NaPr2RuO6 (P21/c) was studied in r2SCAN (remark: 4f levels left out; 4f moments left out), where its first-order pressure coefficient of the electronic gap equals -11.1 meV/GPa, its calculated dE_g/d ln V equals 1.37 eV, its calculated volume deformation potential of the minimum direct band gap equals 1.57 eV, its volume scaling exponent of the magnetic moment equals 0.10 and its bulk modulus equals 123 GPa.
LiZrIrSn (F-43m) was studied in r2SCAN, where its first-order pressure coefficient of the electronic gap equals 3.3 meV/GPa, its calculated dE_g/d ln V equals -0.49 eV, its calculated volume deformation potential of the minimum direct band gap equals -1.44 eV and its bulk modulus equals 150 GPa.
Within r2SCAN+rVV10, W3Te2Se2S2 (P3m1) is found to have a first-order pressure coefficient of the electronic gap of 4.3 meV/GPa, a calculated dE_g/d ln V of -0.15 eV, a calculated volume deformation potential of the minimum direct band gap of -1.48 eV and a bulk modulus of 34.5 GPa.
Within r2SCAN+U, V(SO4)2 (vanadium(IV) sulfate) (P1) is found to have a first-order pressure coefficient of the electronic gap of 42.1 meV/GPa, a calculated dE_g/d ln V of -1.57 eV, a volume scaling exponent of the magnetic moment of 0.41 and a bulk modulus of 37.2 GPa.
Within r2SCAN, Ba6HfO8 (Fm-3m) is found to have a first-order pressure coefficient of the electronic gap of 22.6 meV/GPa, a calculated dE_g/d ln V of -1.82 eV, a calculated volume deformation potential of the minimum direct band gap of -1.82 eV and a bulk modulus of 80.6 GPa.
Within r2SCAN, BaZnTi2O6 (C2/c) is found to have a first-order pressure coefficient of the electronic gap of -5.2 meV/GPa, a calculated dE_g/d ln V of 0.48 eV, a calculated volume deformation potential of the minimum direct band gap of 0.53 eV and a bulk modulus of 92.5 GPa.